Calculations on FeNi3Ir2 (P-1, #2) with r2SCAN yield a sizes of spin moments (with spin-orbit coupling, Fe) of 3.11 μB.
Calculations on Y3AuZn2 (P4/mmm, #123) with mBEEF yield a density of states within about 0.4 eV of the Fermi level of 0.667 states/eV per atom.
Calculations on K8Zn4Ge4O15 (P21, #4) with r2SCAN yield a bulk modulus of 64 GPa.
With r2SCAN+rVV10, we obtain for P3221 SiO2(01-11) on P4/mmm K2PdCl4(001) a shortest distance across of 2.54 Å.
With HSE06, we obtain for N on O's site next to Y on Ge's site in α-quartz GeO2 (P3121) (remark: N_O–Y_Ge can rearrange into a lower defect; the host may rearrange around N_O–Y_Ge(+1)) a transition level above valence band (+1/0) of 3.02 eV and a transition level below conduction band (+1/0) of 2.45 eV.
With r2SCAN, we obtain for AgBi3O6 (P2/m, #10) an electron mass (along b) of 1.2 m_e, an electron mass (at 9° from a) of 1.5 m_e and an electron mass (at 9° from the normal to the ab plane) of 6.1 m_e.
Calculations on amorphous Ge36As28Te26S10 with r2SCAN (remark: a learned potential made the glass) yield a static dielectric constant of 21.126.
With r2SCAN, we obtain for B19 TiAu (Pmma, #51) (+0.5% (001) biaxial strain) a lowest optical phonon at the zone centre (negative if imaginary) of 71.89 cm⁻¹.